Calculations on Tl$_{2}$CuCdScTe$_{4}$ (R3m) with r2SCAN yield a unit cell volume (hexagonal axes) of 844.6 Å³ and a number of atoms in the cell of 27.

With PET-OMat-S (machine-learned potential), we obtain for RbKMg2Sb2 (P4mm) a volume of the unit cell of 203.1 Å³ and a number of formula units Z of 1.